{"formula": "monoclinic BiScSe3", "sg": "P2_1/m", "xc": "r2SCAN+rVV10 shifted to the HSE06 gap", "computed offset of the absorption onset above the band gap [eV]": 0.48, "lowest photon energy with direct absorption coefficient α_dir ≥ 10 μm⁻¹ [eV]": 2.56, "linear absorption coefficient (direct transitions, 589 nm) [per μm]": 1.8, "maximum theoretical PV efficiency for a 0.5-micrometer-thick absorber (direct absorption only) [%]": 16.0}
{"formula": "monoclinic GeO5RuSr", "sg": "C2/c", "xc": "r2SCAN shifted to the HSE06 gap", "computed offset of the absorption onset above the band gap [eV]": 0.32, "lowest photon energy with direct absorption coefficient α_dir ≥ 10 μm⁻¹ [eV]": 2.83, "linear absorption coefficient (direct transitions, 589 nm) [per μm]": 0.045, "maximum theoretical PV efficiency for a 0.5-micrometer-thick absorber (direct absorption only) [%]": 14.2}
{"formula": "orthorhombic CaNb2O7Y", "sg": "Imma", "xc": "r2SCAN shifted to the HSE06 gap", "computed offset of the absorption onset above the band gap [eV]": 0.17, "lowest photon energy with direct absorption coefficient α_dir ≥ 10 μm⁻¹ [eV]": 1.68, "linear absorption coefficient (direct transitions, 589 nm) [per μm]": 5.5, "maximum theoretical PV efficiency for a 0.5-micrometer-thick absorber (direct absorption only) [%]": 24.8}
{"formula": "trigonal GaHSnSr", "sg": "P3m1", "xc": "r2SCAN shifted to the HSE06 gap", "computed offset of the absorption onset above the band gap [eV]": 0.36, "lowest photon energy with direct absorption coefficient α_dir ≥ 10 μm⁻¹ [eV]": 1.86, "linear absorption coefficient (direct transitions, 589 nm) [per μm]": 18, "maximum theoretical PV efficiency for a 0.5-micrometer-thick absorber (direct absorption only) [%]": 20.5}
{"formula": "Mo2Se3S", "sg": "P3m1", "xc": "r2SCAN+rVV10 shifted to the HSE06 gap", "computed offset of the absorption onset above the band gap [eV]": 0.65, "lowest photon energy with direct absorption coefficient α_dir ≥ 10 μm⁻¹ [eV]": 1.99, "linear absorption coefficient (direct transitions, 589 nm) [per μm]": 14, "maximum theoretical PV efficiency for a 0.5-micrometer-thick absorber (direct absorption only) [%]": 16.6}
{"formula": "monoclinic ErNa2PrTe4", "sg": "P2/m", "xc": "r2SCAN+rVV10 shifted to the HSE06 gap", "remark": "4f levels left out", "computed offset of the absorption onset above the band gap [eV]": 0.83, "lowest photon energy with direct absorption coefficient α_dir ≥ 10 μm⁻¹ [eV]": 2.80, "linear absorption coefficient (direct transitions, 589 nm) [per μm]": 0.30, "maximum theoretical PV efficiency for a 0.5-micrometer-thick absorber (direct absorption only) [%]": 12.1}
{"formula": "trigonal AsCsHNa", "sg": "P3m1", "xc": "r2SCAN+rVV10 shifted to the HSE06 gap", "computed offset of the absorption onset above the band gap [eV]": 0.19, "lowest photon energy with direct absorption coefficient α_dir ≥ 10 μm⁻¹ [eV]": 2.82, "linear absorption coefficient (direct transitions, 589 nm) [per μm]": 3.7, "maximum theoretical PV efficiency for a 0.5-micrometer-thick absorber (direct absorption only) [%]": 21.7}
{"formula": "orthorhombic AtO2PbSb", "sg": "Cmcm", "xc": "r2SCAN shifted to the HSE06 gap with spin–orbit coupling", "computed offset of the absorption onset above the band gap [eV]": 0.25, "lowest photon energy with direct absorption coefficient α_dir ≥ 10 μm⁻¹ [eV]": 2.62, "linear absorption coefficient (direct transitions, 589 nm) [per μm]": 4.6, "maximum theoretical PV efficiency for a 0.5-micrometer-thick absorber (direct absorption only) [%]": 20.8}
{"formula": "tetragonal AsBiMg2Rb2", "sg": "P4mm", "xc": "r2SCAN+rVV10 shifted to the HSE06 gap", "computed offset of the absorption onset above the band gap [eV]": 0.14, "lowest photon energy with direct absorption coefficient α_dir ≥ 10 μm⁻¹ [eV]": 2.52, "linear absorption coefficient (direct transitions, 589 nm) [per μm]": 5.2, "maximum theoretical PV efficiency for a 0.5-micrometer-thick absorber (direct absorption only) [%]": 27.4}
{"formula": "monoclinic AgCa5Cl12", "sg": "C2/m", "xc": "r2SCAN+rVV10 shifted to the HSE06 gap", "computed offset of the absorption onset above the band gap [eV]": 0.62, "linear absorption coefficient (direct transitions, 589 nm) [per μm]": 0.15, "maximum theoretical PV efficiency for a 0.5-micrometer-thick absorber (direct absorption only) [%]": 12.6}
{"formula": "monoclinic Cu2Na2NpSe4", "sg": "C2/m", "xc": "r2SCAN shifted to the HSE06 gap", "computed offset of the absorption onset above the band gap [eV]": 0.16, "lowest photon energy with direct absorption coefficient α_dir ≥ 10 μm⁻¹ [eV]": 2.17, "linear absorption coefficient (direct transitions, 589 nm) [per μm]": 6.6, "maximum theoretical PV efficiency for a 0.5-micrometer-thick absorber (direct absorption only) [%]": 26.8}
{"formula": "ZnZr2F11", "sg": "C2/c", "xc": "r2SCAN shifted to the HSE06 gap", "computed offset of the absorption onset above the band gap [eV]": 0.02, "lowest photon energy with direct absorption coefficient α_dir ≥ 10 μm⁻¹ [eV]": 2.80, "linear absorption coefficient (direct transitions, 589 nm) [per μm]": 0.00, "maximum theoretical PV efficiency for a 0.5-micrometer-thick absorber (direct absorption only) [%]": 15.8}
{"formula": "triclinic C8H11NO7", "sg": "P-1", "xc": "r2SCAN+rVV10 shifted to the HSE06 gap", "computed offset of the absorption onset above the band gap [eV]": 0.53, "lowest photon energy with direct absorption coefficient α_dir ≥ 10 μm⁻¹ [eV]": 3.28, "linear absorption coefficient (direct transitions, 589 nm) [per μm]": 0.00, "maximum theoretical PV efficiency for a 0.5-micrometer-thick absorber (direct absorption only) [%]": 3.9}
{"formula": "C8H6N2O2", "sg": "P-1", "xc": "r2SCAN+rVV10 shifted to the HSE06 gap", "computed offset of the absorption onset above the band gap [eV]": 0.05, "lowest photon energy with direct absorption coefficient α_dir ≥ 10 μm⁻¹ [eV]": 2.93, "linear absorption coefficient (direct transitions, 589 nm) [per μm]": 0.00, "maximum theoretical PV efficiency for a 0.5-micrometer-thick absorber (direct absorption only) [%]": 6.3}
{"formula": "monoclinic Br3PPd", "sg": "C2/m", "xc": "r2SCAN+rVV10 shifted to the HSE06 gap", "computed offset of the absorption onset above the band gap [eV]": 0.41, "lowest photon energy with direct absorption coefficient α_dir ≥ 10 μm⁻¹ [eV]": 3.06, "linear absorption coefficient (direct transitions, 589 nm) [per μm]": 0.00, "maximum theoretical PV efficiency for a 0.5-micrometer-thick absorber (direct absorption only) [%]": 6.1}
{"formula": "monoclinic CdNa2O6Pd2", "sg": "C2/m", "xc": "r2SCAN shifted to the HSE06 gap", "computed offset of the absorption onset above the band gap [eV]": 0.10, "lowest photon energy with direct absorption coefficient α_dir ≥ 10 μm⁻¹ [eV]": 2.87, "linear absorption coefficient (direct transitions, 589 nm) [per μm]": 0.00, "maximum theoretical PV efficiency for a 0.5-micrometer-thick absorber (direct absorption only) [%]": 7.6}
{"formula": "C18H10Cl2O2S2", "sg": "P-1", "xc": "r2SCAN+rVV10 shifted to the HSE06 gap", "computed offset of the absorption onset above the band gap [eV]": 0.01, "lowest photon energy with direct absorption coefficient α_dir ≥ 10 μm⁻¹ [eV]": 2.01, "maximum theoretical PV efficiency for a 0.5-micrometer-thick absorber (direct absorption only) [%]": 19.4}
{"formula": "monoclinic Bi2MnO6Ti", "sg": "Pm", "xc": "r2SCAN+U shifted to the HSE06 gap", "computed offset of the absorption onset above the band gap [eV]": 0.81, "lowest photon energy with direct absorption coefficient α_dir ≥ 10 μm⁻¹ [eV]": 4.19, "linear absorption coefficient (direct transitions, 589 nm) [per μm]": 0.00, "maximum theoretical PV efficiency for a 0.5-micrometer-thick absorber (direct absorption only) [%]": 3.1}
{"formula": "triclinic Bi2O3", "sg": "P1", "xc": "r2SCAN shifted to the HSE06 gap with spin–orbit coupling", "computed offset of the absorption onset above the band gap [eV]": 0.11, "lowest photon energy with direct absorption coefficient α_dir ≥ 10 μm⁻¹ [eV]": 3.03, "linear absorption coefficient (direct transitions, 589 nm) [per μm]": 0.00, "maximum theoretical PV efficiency for a 0.5-micrometer-thick absorber (direct absorption only) [%]": 13.2}
{"formula": "monoclinic Ag2GeHgSe2Te2", "sg": "C2", "xc": "r2SCAN+rVV10 shifted to the HSE06 gap", "computed offset of the absorption onset above the band gap [eV]": 0.06, "lowest photon energy with direct absorption coefficient α_dir ≥ 10 μm⁻¹ [eV]": 1.46, "linear absorption coefficient (direct transitions, 589 nm) [per μm]": 22, "maximum theoretical PV efficiency for a 0.5-micrometer-thick absorber (direct absorption only) [%]": 17.3}
{"formula": "orthorhombic AlCa3N3", "sg": "Cmcm", "xc": "r2SCAN shifted to the HSE06 gap", "computed offset of the absorption onset above the band gap [eV]": 0.29, "lowest photon energy with direct absorption coefficient α_dir ≥ 10 μm⁻¹ [eV]": 2.48, "linear absorption coefficient (direct transitions, 589 nm) [per μm]": 5.4, "maximum theoretical PV efficiency for a 0.5-micrometer-thick absorber (direct absorption only) [%]": 22.5}
{"formula": "monoclinic Ag2O4Sc", "sg": "C2/c", "xc": "r2SCAN shifted to the HSE06 gap", "computed offset of the absorption onset above the band gap [eV]": 0.10, "lowest photon energy with direct absorption coefficient α_dir ≥ 10 μm⁻¹ [eV]": 1.65, "maximum theoretical PV efficiency for a 0.5-micrometer-thick absorber (direct absorption only) [%]": 26.2}
{"formula": "rhombohedral Ba3S6TlU", "sg": "R-3c", "xc": "r2SCAN+rVV10 shifted to the HSE06 gap", "computed offset of the absorption onset above the band gap [eV]": 0.45, "lowest photon energy with direct absorption coefficient α_dir ≥ 10 μm⁻¹ [eV]": 3.06, "linear absorption coefficient (direct transitions, 589 nm) [per μm]": 0.00, "maximum theoretical PV efficiency for a 0.5-micrometer-thick absorber (direct absorption only) [%]": 10.7}
{"formula": "orthorhombic O4TiW", "sg": "Cmmm", "xc": "r2SCAN+U shifted to the HSE06 gap", "computed offset of the absorption onset above the band gap [eV]": 0.40, "lowest photon energy with direct absorption coefficient α_dir ≥ 10 μm⁻¹ [eV]": 1.35, "maximum theoretical PV efficiency for a 0.5-micrometer-thick absorber (direct absorption only) [%]": 4.3}
{"formula": "trirutile-type F6Li2Mo", "xc": "r2SCAN+U shifted to the HSE06 gap", "computed offset of the absorption onset above the band gap [eV]": 3.09, "lowest photon energy with direct absorption coefficient α_dir ≥ 10 μm⁻¹ [eV]": 5.39, "linear absorption coefficient (direct transitions, 589 nm) [per μm]": 0.00, "maximum theoretical PV efficiency for a 0.5-micrometer-thick absorber (direct absorption only) [%]": 1.9}
{"formula": "monoclinic Na3PaPb2Se6", "sg": "C2/m", "xc": "r2SCAN+rVV10 shifted to the HSE06 gap", "computed offset of the absorption onset above the band gap [eV]": 0.43, "lowest photon energy with direct absorption coefficient α_dir ≥ 10 μm⁻¹ [eV]": 3.02, "linear absorption coefficient (direct transitions, 589 nm) [per μm]": 0.00, "maximum theoretical PV efficiency for a 0.5-micrometer-thick absorber (direct absorption only) [%]": 9.0}
{"formula": "triclinic Cl8H2RbV", "sg": "P-1", "xc": "r2SCAN+rVV10 shifted to the HSE06 gap", "computed offset of the absorption onset above the band gap [eV]": 0.12, "lowest photon energy with direct absorption coefficient α_dir ≥ 10 μm⁻¹ [eV]": 2.13, "linear absorption coefficient (direct transitions, 589 nm) [per μm]": 4.7, "maximum theoretical PV efficiency for a 0.5-micrometer-thick absorber (direct absorption only) [%]": 20.2}
{"formula": "monoclinic AsBrSe", "sg": "P2_1/m", "xc": "r2SCAN+rVV10 shifted to the HSE06 gap", "computed offset of the absorption onset above the band gap [eV]": 0.14, "lowest photon energy with direct absorption coefficient α_dir ≥ 10 μm⁻¹ [eV]": 2.35, "linear absorption coefficient (direct transitions, 589 nm) [per μm]": 6.0, "maximum theoretical PV efficiency for a 0.5-micrometer-thick absorber (direct absorption only) [%]": 25.5}
{"formula": "monoclinic Bi2Na3PuTe6", "sg": "C2/m", "xc": "r2SCAN+rVV10 shifted to the HSE06 gap", "computed offset of the absorption onset above the band gap [eV]": 0.11, "lowest photon energy with direct absorption coefficient α_dir ≥ 10 μm⁻¹ [eV]": 3.06, "linear absorption coefficient (direct transitions, 589 nm) [per μm]": 0.14, "maximum theoretical PV efficiency for a 0.5-micrometer-thick absorber (direct absorption only) [%]": 15.4}
{"formula": "orthorhombic OSeSnSr", "sg": "Pnma", "xc": "r2SCAN+rVV10 shifted to the HSE06 gap", "computed offset of the absorption onset above the band gap [eV]": 0.27, "lowest photon energy with direct absorption coefficient α_dir ≥ 10 μm⁻¹ [eV]": 2.83, "linear absorption coefficient (direct transitions, 589 nm) [per μm]": 0.46, "maximum theoretical PV efficiency for a 0.5-micrometer-thick absorber (direct absorption only) [%]": 16.4}
{"formula": "SiTe", "sg": "Cm", "xc": "r2SCAN+rVV10 shifted to the HSE06 gap", "computed offset of the absorption onset above the band gap [eV]": 0.29, "lowest photon energy with direct absorption coefficient α_dir ≥ 10 μm⁻¹ [eV]": 1.34, "maximum theoretical PV efficiency for a 0.5-micrometer-thick absorber (direct absorption only) [%]": 23.4}
{"formula": "tetragonal AmCl4Zn", "sg": "I4_1/a", "xc": "r2SCAN+rVV10 shifted to the HSE06 gap", "computed offset of the absorption onset above the band gap [eV]": 0.27, "lowest photon energy with direct absorption coefficient α_dir ≥ 10 μm⁻¹ [eV]": 2.93, "linear absorption coefficient (direct transitions, 589 nm) [per μm]": 0.00, "maximum theoretical PV efficiency for a 0.5-micrometer-thick absorber (direct absorption only) [%]": 8.4}